First-principles data

With hybrid DFT (HSE06), we obtain for CoSi3P3 (space group P2_1, #4) an electronic permittivity of 14.8, a refractive index of 3.84, a birefringence of 0.081, a reflectance below the gap of 0.345 and an electronic polarisability of 21.1 Å³ per formula unit. With DFT (r2SCAN), we obtain for intermetallic Ti5Mn (space group P4/mmm, #123) a mean interband ε2 from 800 to 2500 nm of 45. With r2SCAN+U, we obtain for the rubidium bismuth plutonium oxide Rb4BiPu3O12 (space group P-1, #2) a formation energy of -2.41 eV/atom. Calculations on ordered CdSe0.5S0.5 (space group P-4m2, #115) with r2SCAN+rVV10 and r2SCAN yield a largest longitudinal e of 0.31 C/m², a largest longitudinal d of 7.0 pC/N, a largest shear d of 12.1 pC/N, a size of hydrostatic d of 0.0 pC/N, a largest longitudinal g of 80.3 mV m/N and a largest thickness coupling k2 of 1.3 %. With DFT (r2SCAN), we obtain for the lanthanum aluminum silicide La2AlSi3 (space group Imm2, #44) a shear modulus of 50.1 GPa, a Young's modulus of 124 GPa, a Poisson ratio of 0.24, a density of 4.80 g/cm³, a hydrostatic bulk modulus of 77.5 GPa and a universal anisotropy index of 0.38. Calculations on rhombohedral antimony (space group R-3m, #166) (+2.25% shear strain between [1-100] and [0001]) with DFT-LDA yield a lowest optical phonon at the zone centre (negative if imaginary) of 96.84 cm⁻¹. Calculations on PbGeSi4 (space group Cm, #8) with DFT (PBEsol) yield an elastic Debye temperature of 356.9 K. With r2SCAN+rVV10, we obtain for the CoSi(110)/hexagonal BN(0001) interface a shortest distance across of 3.17 Å and an interface dipole of 0.605 eV. Calculations on half-Heusler TaRuSb with r2SCAN with the gap of HSE06, with independent particles yield a highest principal long-wave refractive index of 4.02 and an energy of the single oscillator that stands for its dispersion of 4.0 eV. With hybrid DFT (HSE06), we obtain for the sodium niobium sulfide NaNbS2 (space group P-6m2, #187) a calculated band gap of 1.00 eV. Calculations on LiZr2(AsO4)3 (space group R-3c, #167) with DFT (r2SCAN) yield a mean Bader basin volume (Li) of 4.0 Å³, a mean Bader basin volume (Zr) of 10.1 Å³, a mean Bader basin volume (As) of 7.8 Å³ and a mean Bader basin volume (O) of 17.8 Å³. Calculations on intermetallic SrIn6Sn2 (space group P-3m1, #164) with DFT (r2SCAN) yield a mean Bader basin volume (Sr) of 20.8 Å³, a mean Bader basin volume (In) of 27.0 Å³ and a mean Bader basin volume (Sn) of 33.2 Å³. Calculations on Zr2InC MAX phase (space group P63/mmc) with MS2 yield a formation energy of -0.78 eV/atom. Calculations on intermetallic HgBi2 (space group C2/c, #15) with r2SCAN+rVV10 yield an interband ε2 (0.5 eV) of 87, an interband ε2 (0.75 eV) of 33, an interband ε2 (1 eV) of 20, an interband ε2 (1.25 eV) of 11, an interband ε2 (1.5 eV) of 17 and an interband ε2 (2 eV) of 8.5. Calculations on intermetallic Ca7Co4Sn13 (space group P4/m, #83) with DFT (r2SCAN) yield a states at the Fermi level per eV per atom of its element (Ca 3d) of 0.28, a states at the Fermi level per eV per atom of its element (Co 3d) of 1.00, a states at the Fermi level per eV per atom of its element (Sn 5s) of 0.042 and a states at the Fermi level per eV per atom of its element (Sn 5p) of 0.32. With r2SCAN+SOC, we obtain for NH3SO3 (space group Pbca, #61) a valence spin splitting of 0.00 meV, a valence spin splitting coefficient α of 0.00 eV Å, a conduction spin splitting of 0.00 meV and a conduction spin splitting coefficient α of 0.00 eV Å. With hybrid DFT (HSE06), we obtain for Al6SbAs5 (space group R3, #146) an elastic constant C33 of 151.5 GPa, an elastic constant C44 of 33.84 GPa, a Poisson's ratio (Hill average) of 0.260, a Vickers hardness (empirical estimate) of 6.209 GPa, a longitudinal speed of sound in a polycrystal of 5.762 km/s and a transverse speed of sound in a polycrystal of 3.281 km/s. With hybrid DFT (HSE06), we obtain for MgAl2Se4 (space group Fd-3m) a calculated band gap of 2.60 eV. With DFT (r2SCAN), we obtain for Sr2ScO3F (space group P4/nmm, #129) a gap slope with pressure of 40.5 meV/GPa, a calculated gap slope with log volume of -4.24 eV, a calculated least direct gap slope with log volume of -3.59 eV and a hydrostatic bulk modulus of 105 GPa. Calculations on a neutral Te antisite on the Se site in ordered Sn0.25Ge0.75Se0.25Te0.75 (space group Cm, #8) (48-atom cell, from the pure elements) with DFT (PBEsol) yield a formation energy of 0.30 eV. Calculations on Y5GeSe5 (space group C2/m, #12) with r2SCAN+rVV10 yield a field gradient Vzz (Ge) of 2.16 ×10²¹ V/m², a field gradient's asymmetry (Ge) of 0.36, a quadrupole coupling size (Ge) of 10.3 MHz and a highest NQR line (Ge) of 1.69 MHz. With r2SCAN+rVV10, we obtain for Rb2Cu2SeS (space group Amm2) a field gradient Vzz (Cu) of -8.91 ×10²¹ V/m², a field gradient's asymmetry (Cu) of 0.09, a quadrupole coupling size (Cu) of 47.4 MHz, a highest NQR line (Cu) of 23.7 MHz, a field gradient Vzz (Se) of 11.6 ×10²¹ V/m² and a field gradient's asymmetry (Se) of 1. With DFT (r2SCAN), we obtain for intermetallic Sc2TiPt2In3 (space group Amm2, #38) an absorption of a small sphere in water (400 to 700 nm) of 15 μm²/μm³ and an absorption of a small sphere in water (700 to 1350 nm) of 3.9 μm²/μm³. With DFT (r2SCAN), we obtain for the barium nickel silicide BaNiSi2 (space group Pmmn, #59) a field gradient Vzz (Ba) of -7.59 ×10²¹ V/m², a field gradient's asymmetry (Ba) of 0.73, a quadrupole coupling size (Ba) of 43.3 MHz, a highest NQR line (Ba) of 23.5 MHz, a field gradient Vzz (Ni) of -1.00 ×10²¹ V/m² and a field gradient's asymmetry (Ni) of 0.06. Calculations on strontium magnesium fluoride (SrMgF4) (space group Cmcm, #63) with DFT (r2SCAN) yield a mean Bader charge (Sr) of 1.75 e, a mean Bader charge (Mg) of 1.79 e and a mean Bader charge (F) of -0.88 e. Calculations on stillwellite-type barium borophosphate (21-30) (O termination above a half-occupied layer of O, BaP (out of Ba2BP2O2), O (out of 3 O), O (out of BO2), O, a half-occupied layer of O, BaBP (out of Ba2BP2O2), BO2, O, 3 O, O, BO (out of BO2) and BaP and, on the other side, O (out of BO2) termination above BaPO2 (out of Ba2BP2O2), O, a half-occupied layer of O, BaP, BO (out of BO2), O, 2 O (out of 3 O), O, BO2, BaBPO2 (out of Ba2BP2O2), O, a half-occupied layer of O and BaP) with DFT (r2SCAN) yield a mean surface energy of 0.63 J/m², a filled surface states above valence top of 0.55 eV, an empty surface states below conduction bottom of 0.77 eV and a mean tensile surface stress averaged over directions of 1.1 N/m. Calculations on the tantalum niobium oxide TaNb2O6 (space group P2_1/c, #14) with DFT (r2SCAN) yield a volume of 11.8 Å³/atom. Calculations on GaMoO4F (space group P4/nmm) (at 12 GPa) with evGW@r2SCAN yield a calculated smallest direct gap of 6.619 eV. Calculations on CH7N5O3 (space group P-1, #2) with r2SCAN+rVV10 yield an energy above hull of 334 meV/atom, a cohesive energy of 3.88 eV/atom and a density of 1.69 g/cm³. Calculations on Ti4Al2CN (space group P-3m1, #164) with DFT (r2SCAN) yield a colour CIELAB (L*) of 74, a colour CIELAB (a*) of -2, a colour CIELAB (b*) of -2 and a colour CIELAB (C*) of 3. With r2SCAN+U, we obtain for the iron indium oxide Fe17InO24 (space group Imm2, #44) an energy above hull of 8 meV/atom and a density of 5.24 g/cm³. Calculations on Al5C3N (space group P63mc) with HSE06+SOC yield a undoped conductivity over relaxation time (900 K) of 0.00073 ×10¹⁸ per Ω m s.